InNbO3 (R-3), conduction-band electrons | r2SCAN + spin-orbit coupling (remark: The undoped crystal's own electrons and holes change the coefficient by 10 μV/K or more up to 10¹⁸ per cm³ at 900 K, and the second set's often at heavier doping and lower temperature too. Those values hang on the gap, and on giving electrons and holes the same relaxation time. r2SCAN usually makes a gap too narrow. HSE06 gives these bands a gap of 1.53 eV) | Seebeck coefficient at 600 K (doping 1e+18 per cm³) -774 μV/K | Seebeck coefficient at 600 K (doping 1e+19 per cm³) -575 μV/K | Seebeck coefficient at 600 K (doping 1e+20 per cm³) -377 μV/K | Seebeck coefficient at 600 K (doping 1e+21 per cm³) -178 μV/K
CsCuGaF6 (Imma) | r²SCAN | electron density of states mass 10 m_e | effective density of conduction states at 300 K 8.4e+20 per cm³ | distance to the next conduction band of its spin 2.98 eV | hole mass 24 m_e | hole density of states mass 13 m_e | effective density of valence states at 300 K 1.1e+21 per cm³
Cs2Hg2UBr6 (C2/m) | r2SCAN+rVV10 | volume 38.5 Å³ per atom
RbK2VBr6 (R3) | r2SCAN + spin-orbit coupling | spin magnetisation 0.07 T
CuMn3Cr8S16 (R3m) | r²SCAN | mean Bader basin volume (Cu) 14.1 Å³ | mean Bader basin volume (Mn) 13.7 Å³ | mean Bader basin volume (Cr) 9.7 Å³ | mean Bader basin volume (S) 23.4 Å³
Ag5Ga (C2/m) | r²SCAN | unscreened plasma energy of free electrons 7.72 eV | least unscreened plasma energy over polarisations 7.56 eV | plasmonic quality −ε1/ε2 at 633 nm 1.9 | sunlight absorbed by an opaque piece 17 % | daylight through a 10 nm film 36 % | width of hyperbolic range 0.00 eV
AlPSe4 (P-42c), at 300 K | r2SCAN+rVV10 | median speed (heat carriers along the best direction) 2.0 km/s | median lifetime (heat carriers along the best direction) 3.5 ps
Ga3AlPBiAs2 (Pm) | GFN1-xTB (tight binding) | volume 26.1 Å³ per atom